First-principles data

r2SCAN meta-GGA run on SrZrSe3 (space group Pnma) finished: volume of the unit cell (Z = 4) = 525.0 Å³
rev-vdW-DF2 run on B2 CdLa finished: volume of the conventional unit cell (Z = 1) = 59.29 Å³
r2SCAN meta-GGA run on trigonal K2PbCl6 (space group P-3m1, #164) finished: unit cell volume (Z = 1) = 263.1 Å³
r2SCAN meta-GGA run on rhombohedral Ca3Ni7B2 (space group R-3m, #166) finished: volume of the conventional unit cell (hexagonal axes) = 475.2 Å³, number of atoms in the cell = 36